With DFT (r2SCAN), we obtain for trigonal Br2 F1 N3 Sr6 (P-3m1, #164) a magnetic moment of 0.00 μB/formula unit.
Calculations on IrB (P63/mmc) with DFT (PBE) yield a magnetic moment of 0.00 μB/formula unit.
With DFT (r2SCAN), we obtain for Ba3Ta2Si2N8 (Pca21) a magnetic moment of 0.00 μB/formula unit.
Calculations on rhombohedral Cs2 K1 O12 Pu3 (R-3m, #166) with DFT (r2SCAN) yield a magnetic moment of 1.00 μB/formula unit.
Calculations on monoclinic Ba1 Ca1 Ir2 O8 (C2, #5) with hybrid DFT (HSE06) (remark: another spin order may be lower) yield a magnetic moment of 2.00 μB/formula unit.
With DFT (r2SCAN), we obtain for rhombohedral La1 Sn6 Sr1 (R-3m, #166) a magnetic moment of 0.00 μB/formula unit.
Calculations on rhombohedral Al5 Ce1 Lu2 Sc2 (R-3m, #166) with DFT (r2SCAN) yield a magnetic moment of 0.00 μB/formula unit.
Calculations on hexagonal Al1 C6 Ta8 Ti1 (P-6m2, #187) with DFT (r2SCAN) (remark: another spin order may be lower) yield a magnetic moment of 1.30 μB/formula unit.
Calculations on Sr2Ag2C12Se3 (P1) with r²SCAN+rVV10 yield a magnetic moment of 0.00 μB/formula unit.
With r²SCAN+rVV10, we obtain for CoVTe2 (Cmce) a magnetic moment of 0.00 μB/formula unit.
Calculations on rhombohedral Ca1 Ge1 Te2 (R-3m, #166) with DFT (r2SCAN) yield a magnetic moment of 0.00 μB/formula unit.
Calculations on Ba5SrC12O12N12 (R-3) with r²SCAN+rVV10 yield a magnetic moment of 0.00 μB/formula unit.